DFT results

dysprosium iron oxide (DyFeO₃) (space group Pnma, #62) was studied in r2SCAN, where its mean spins with what they induce (Fe) equals 4.73 μB.
Within r2SCAN+rVV10, potassium sodium uranium sulfide (K₃NaU₂S₆) (space group C2/m, #12) is found to have a mean Bader basin volume (K) of 21.0 Å³, a mean Bader basin volume (Na) of 9.5 Å³, a mean Bader basin volume (U) of 19.8 Å³ and a mean Bader basin volume (S) of 33.6 Å³.
ZrOS (space group P2₁3, #198) was studied in r2SCAN, where its largest shear thickness coupling k2 equals 3.4 %, its largest clamped film e31f equals 0.67 C/m² and its largest harvesting figure equals 3.0 GPa.
Within HISS, the (11-20) InAlSbAs surface (space group P3m1, #156) (8.6 Å film) (remark: doubtful: it includes the strain energy of another functional's geometry) is found to have a surface energy of 0.56 J/m2.
CBr₄ (space group I-42m, #121) was studied in r2SCAN (remark: doubtful), where its hole mass (harmonic mean over directions) equals 2.532 m_e.
Within r2SCAN+rVV10 with HSE06 band edges, a vacant Te site in Ag₂HgGeTeSe₃ (space group Cm, #8) (in the growth that favours it most) (remark: further charges may be stable) is found to have a formation energy with Fermi level at valence band top (charge 0) of 1.22 eV.
intermetallic La₃CuAg (space group Cmcm, #63) was studied in r2SCAN, where its elastic constant (C44) equals 21.3 GPa, its elastic constant (C55) equals 20.5 GPa and its elastic constant (C66) equals 21.8 GPa.
the (0001) corundum-type V₂O₃ surface (space group R-3c, #167) (top layer V, then 3 O) was studied in r2SCAN, where its moment within spheres of topmost atoms (V) equals 0.80 μB.